Calculated properties

compound, symmetry, method, remark, result
tetragonal BiOCl, -, RPBE, it relaxed far from the starting structure, unit-cell volume 147.7 Å³; number of formula units Z 2
Ni5Ag3In4, P3m1, r²SCAN-L, -, cell volume 188.9 Å³; number of atoms in the cell 12
V₂TiN, P4/nmm, PET-OMat-S (machine-learned potential), -, cell volume 94.48 Å³; number of formula units Z 2
L10 PtCo, -, DFT-r2SCAN, -, unit cell volume (2 atoms) 26.70 Å³; volume per atom 13.35 Å³
Co₂PtSc, P4/mmm, DFT-HSE06, -, volume of the unit cell (4 atoms) 58.65 Å³
Na₄Ag₂SbBi, Amm2, DFT-r2SCAN, -, volume of the conventional unit cell 429.4 Å³; number of atoms in the cell 16; volume per atom 26.84 Å³
TiNaKF₆, Pnma, DFT-r2SCAN, -, conventional cell volume 533.5 Å³; number of atoms in the cell 36
ZrYSb, I4/mmm, DFT-PBEsol, -, unit cell volume 292.3 Å³; number of atoms in the cell 12